TiTaSi (space group P4/nmm); DFT-PBEsol; volume of the unit cell 97.31 Å³; number of atoms in the cell 6; volume per atom 16.22 Å³
V9Re4 (space group R-3m); DFT-r2SCAN; cell volume (hexagonal axes) 529.0 Å³; number of atoms in the cell 39
CuAu-ordered Ga2AsP; SCAN; unit-cell volume 85.60 Å³; number of formula units Z 1
Sr5MgO6 (strontium magnesium oxide) (space group C2/m, #12); DFT (LDA); volume of the unit cell (Z = 2) 365.9 Å³
B20 MnSi (space group P213); MACE-MPA-0 (machine-learned potential); volume of the unit cell 94.13 Å³; number of atoms in the cell 8; volume per atom 11.77 Å³
Ge2ZrHfO6 (space group Pmm2, #25); DFT-r2SCAN; unit cell volume 138.7 Å³; number of formula units Z 1
Pt5CdSi (space group P4/mmm); SG4; volume of the conventional unit cell 109.1 Å³; number of formula units Z 1; volume per atom 15.58 Å³
Na4Ag3Al10Si4 (sodium silver aluminum silicide) (space group Cmmm, #65); DFT-r2SCAN; unit cell volume 799.7 Å³; number of formula units Z 2
TaTiMo10 intermetallic (space group C2/m, #12); DFT-r2SCAN; volume of the conventional unit cell (24 atoms) 378.8 Å³; volume per atom 15.78 Å³
PtMn (space group P4/mmm); DFT-HSE06; conventional cell volume (2 atoms) 30.50 Å³
L12 TiPd3; LAK; cell volume (Z = 1) 62.98 Å³
SrNiSiN (space group P4/nmm, #129); DFT-r2SCAN; cell volume V 123.9 Å³; number of atoms in the cell 8